Calculated properties

Si2TeO7 [Pa-3]
functional: hybrid DFT (HSE06)
calculated least direct gap: 4.87 eV

BaSI [Immm]
functional: GLLB-SC
calculated band gap: 4.6 eV

TaAgAl [I4mm]
functional: r2SCAN+D3(BJ)
density of states within about 0.2 eV of the Fermi level: 0.454 states/eV per atom
mean Fermi velocity: 4.398 10⁵ m/s
Drude plasma energy (mean over directions): 4.299 eV
Drude plasma energy (in the basal plane): 4.534 eV
Drude plasma energy (along c): 3.788 eV
resistivity times mean free path, ρλ (mean over directions): 14.80 10⁻¹⁶ Ω m²

InS [R3m], holes
functional: HSE06 with spin–orbit coupling
Seebeck coefficient at 900 K (doping 1e+18 per cm³): 608 μV/K
Seebeck coefficient at 900 K (doping 1e+19 per cm³): 411 μV/K
Seebeck coefficient at 900 K (doping 1e+20 per cm³): 220 μV/K
Seebeck coefficient at 900 K (doping 1e+21 per cm³): 73 μV/K

CaWF5 [C2/c]
functional: r2SCAN+U
energy above hull: 49 meV/atom
density: 4.74 g/cm³

beta-K2Te2 [P63/mmc]
functional: r2SCAN+rVV10 and r2SCAN
electron Frohlich coupling: 1.30
electron polaron binding: 21 meV
electron polaron mass: 0.51 m_e
hole Frohlich coupling: 1.94
hole polaron binding: 31 meV
hole polaron mass: 1.6 m_e

ScTiIr [P31m], neutral Sc vacancy, 27-atom cell
functional: DFT (r2SCAN)
density of states within about 0.4 eV of the Fermi level: 1.000 states/eV per atom

Ni5InP (101) [P4/mmm], outermost layer half a plane of Ni, subsurface Ni and Ni
functional: DFT (r2SCAN)
outer atoms move out from slab middle (Ni): -0.27 Å

K3TlTh2S6 [C2/m]
functional: r2SCAN+rVV10
calculated least direct gap with spin-orbit coupling: 2.04 eV

Ac2PS [R-3m]
functional: DFT (r2SCAN)
formation energy: -2.1 eV per atom

Pt2AgGa [P4/mmm]
functional: hybrid DFT (HSE06)
lowest optical phonon at the zone centre (negative if imaginary): 67.47 cm⁻¹

Ca3SbBO3 [P63/mmc]
functional: DFT (r2SCAN)
r2SCAN gap without the coupling: 2.55 eV

MgGeS2 [P63mc]
functional: DFT (LDA)
formation energy: -0.8 eV per atom

Sr3BiAlO6 [P21/c], at 600 K
functional: DFT (r2SCAN)
median free path (heat carriers): 10 nm
median speed (heat carriers): 2.5 km/s
median lifetime (heat carriers): 5.4 ps

Ba2MgBiSb [Cmc21]
functional: r2SCAN+rVV10 and r2SCAN
elastic constant (C44): 14.8 GPa
elastic constant (C55): 24.5 GPa
elastic constant (C66): 26.3 GPa

CsPbGaCl6 [P312]
functional: DFT-PBEsol
volume: 34 Å³ per atom

PbCu2F6 [C2/m]
functional: DFT (r2SCAN)
sizes of spin moments (with spin-orbit coupling, Cu): 0.77 μB

Zr4MnBi [Pnma]
functional: DFT (r2SCAN)
quadrupole coupling size (Bi): 98.8 MHz
highest NQR line (Bi): 16.2 MHz

SrAu2Te2 [I4/mmm]
functional: PET-OMAD-S (machine-learned potential)
bulk modulus: 56 GPa

La3GeSi [Pmmn]
functional: DFT (r2SCAN)
calculated band gap: 0.0 eV

γ-InSe [R3m], interstitial H, in the growth that favours it most
functional: r2SCAN+rVV10 with HSE06 band edges
formation energy with Fermi level at valence band top (charge 0): 2.23 eV
formation energy with Fermi level at valence band top (charge -1): 2.55 eV

AgScSi2O6 [C2/c]
functional: DFT (r2SCAN)
bulk over shear modulus: 2.17
longitudinal sound speed: 6.79 km/s
transverse sound speed: 3.63 km/s
mean sound speed: 4.05 km/s
Debye temperature: 532 K
minimum lattice thermal conductivity: 1.5 W/(m K)

PdS2O7 [P-4n2]
functional: vdW-DF-cx
density: 3.02 g/cm³
energy above competing phases: 76 meV/atom

LaScP2 [R-3m]
functional: optB88-vdW
density of states within about 0.2 eV of the Fermi level: 0.130 states/eV per atom